Simulation summary

- Rh2PtIn in I4/mmm: HISS electronic density of states near the Fermi level (within about 0.2 eV) 0.892 states/eV per atom, mean Fermi speed 3.317 10⁵ m/s
- SrNi in R-3m: r²SCAN+rVV10 absolute value of the nuclear quadrupole coupling constant of nickel 10.1 MHz, max. NQR freq. (Ni) 5.04 MHz
- Cs2AgAs in Cmcm, +4.5% biaxial strain in the (001) plane: HSE06 hybrid DFT theoretical smallest direct gap 1.612 eV
- AgGaP2S6 in C2, electrons in the conduction band: r²SCAN with spin–orbit coupling thermoelectric power at 900 K and a carrier density of 1e+18 cm⁻³ -581 μV/K, thermoelectric power at 900 K and a carrier density of 1e+19 cm⁻³ -387 μV/K, thermoelectric power at 900 K and a carrier density of 1e+20 cm⁻³ -213 μV/K, thermoelectric power at 900 K and a carrier density of 1e+21 cm⁻³ -101 μV/K